Formula & Space group & Functional & Result \\
\hline
Zr2TiSn & P4/mmm & HISS & conventional cell volume 83.55 Å³; number of formula units Z 1 \\
SnCSi & Imm2 & DFT-r2SCAN & conventional cell volume 205.6 Å³; number of atoms in the cell 12 \\